r²SCAN predicts that CeNiB4 (I4/mmm) has a states at the Fermi level of 0.69 per eV per atom.
the study of doping limits (r2SCAN, against HSE06's band edges) gives orthorhombic Sr2Si (Pnma) a n-type doping limit below the conduction-band bottom of -0.702 eV and a p-type doping limit above the valence-band top of -0.03 eV.
r2SCAN+rVV10 gives TlCdPuTe3 (Cmcm) a mean Bader basin volume (Tl) of 31.8 Å³, a mean Bader basin volume (Cd) of 21.6 Å³, a mean Bader basin volume (Pu) of 23.1 Å³ and a mean Bader basin volume (Te) of 41.5 Å³.
r2SCAN+U gives InMoO4 (P21/c) (T = 300 K) a lattice thermal conductivity within one 100 nm grain (a) of 3.1 W/(m K), a lattice thermal conductivity within one 100 nm grain (b) of 4.8 W/(m K) and a lattice thermal conductivity within one 100 nm grain (c) of 4.0 W/(m K).
r²SCAN predicts that NaBrO2 (P21/c) has a volume of 16.9 Å³ per atom.
r²SCAN predicts that GaTaO4 (Pnc2) (T = 300 K) has a frequency below which heat is carried (50%) of 65 cm-1 and a frequency below which heat is carried (90%) of 267 cm-1.
r2SCAN+SOC gives Zr2CSn (R-3m) an energy of formation of -0.86 eV per atom.
r²SCAN predicts that Mg4In4Ga (I4/mmm) has a resistivity times mean free path along worst axis of 11.6 ×10⁻¹⁶ Ω m².
r²SCAN gives BaCuAl (P213) an interband ε2 (0.5 eV) of 40, an interband ε2 (0.75 eV) of 35, an interband ε2 (1 eV) of 30, an interband ε2 (1.25 eV) of 32, an interband ε2 (1.5 eV) of 35 and an interband ε2 (2 eV) of 19.
r²SCAN predicts that ordered Ge0.5Si0.5O2 (P3121) (temperature: 300) has a lattice thermal conductivity in its best direction at 300 K by the Boltzmann equation in r2SCAN of 9.23 W/(m K), a mean lattice thermal conductivity with one isotope of each element at 300 K by the Boltzmann equation in r2SCAN of 6.31 W/(m K), a share of the heat-carrying phonons' scattering that is by four-phonon collisions at 300 K by the Boltzmann equation in r2SCAN of 22.9 %, a free path beyond which half of the heat is carried at 300 K by the Boltzmann equation in r2SCAN of 39.5 nm, a lattice thermal conductivity along a at 300 K by the Boltzmann equation in r2SCAN of 4.78 W/(m K) and a lattice thermal conductivity along b at 300 K by the Boltzmann equation in r2SCAN of 4.78 W/(m K).
r2SCAN+rVV10 gives NH4OCN (P4/nmm) a hole mass (in the ab plane) of 5.0 m_e and a hole mass (along c) of 6.4 m_e.
EAM (force field) predicts that PtAu3 (C2/m) (-1.2% biaxial strain in the (001) plane) has a lowest optical phonon at the zone centre (negative if imaginary) of 56.62 cm⁻¹.